## Ru5NiCu4 (space group P3m1, #156)
PBEsol results
magnetic moment: 0.13 μB/formula unit

## ZnBe(CN2)2 (space group Cm, #8)
r²SCAN results
total magnetic moment per formula unit: 0.00 μB

## Ge3As2Te6 (space group P6_3mc, #186)
rev-vdW-DF2 results
magnetic moment per formula unit: 0.00 μB

## CdW2S7 (space group C2, #5)
r2SCAN+rVV10 results
total magnetization: 0.00 μB per formula unit

## Li3Au28Zn18In7 (space group R3)
r²SCAN results
magnetic moment per formula unit: 0.00 μB

## Ni5As (space group C2/m)
r²SCAN results
net magnetic moment per f.u.: 1.85 Bohr magnetons

## TiOF2 (titanyl fluoride) (space group P1, #1)
r²SCAN results
magnetic moment per formula unit: 0.00 μB

## MgZr3Pd4 (space group Im-3m, #229)
r²SCAN results
total magnetic moment per formula unit: 0.00 μB

## NiCuAl (space group Cmcm, #63)
r²SCAN results
magnetic moment per formula unit: 0.00 μB

## EuPb3 (space group Pm-3m, #221)
r²SCAN results
magnetic moment: 0.00 μB/formula unit

## GaSnF7 (space group R-3, #148)
r2SCAN+U+rVV10 results
magnetic moment per formula unit: 0.00 μB

## LaCo2AlO5 (space group P4/n, #85)
r2SCAN+U results
net magnetic moment per f.u.: 0.00 Bohr magnetons

## Rh3CuNi4 (space group Cmmm, #65)
PBEsol results
remark: doubtful; another spin order may be lower
total magnetic moment per formula unit: 1.46 μB

## Ba2VIrO6 (space group Fm-3m, #225)
r²SCAN results
total spin moment: 0.00 μB per formula unit

## Li6VBr7Cl (space group I4mm, #107)
rSCAN results
remark: another spin order may be lower
net magnetic moment per f.u.: 3.0 Bohr magnetons

## Cs2U2HfTiTe10 (space group P2/m, #10)
PBEsol results
remark: another spin order may be lower
total spin moment per formula unit: 3.61 μB